Calculated properties

| Formula | Symmetry | Case | Method | Surface electron affinity [eV] |
|---|---|---|---|---|
| CaClFeO2 | C2/m | (20-1)-oriented surface, outermost layer OCl, subsurface Fe, from the bulk band edges | HSE06 | 3.27 |
| CoO7Si2Sr2 | P-421m | (110)-oriented surface, outermost layer Sr, subsurface 2 O, from the bulk band edges | HSE06 | 0.23 |
| ordered Mg0.5Cd0.5S0.25Te0.75 | Cm | (010)-oriented surface, d_slab = 11.1 Å | HISS | 3.39 |
| CdGa4P4S | R3m | (11-20)-oriented surface, outermost layer CdGa4P4S, subsurface CdGa4P4S, from the bulk band edges | HSE06 | 3.41 |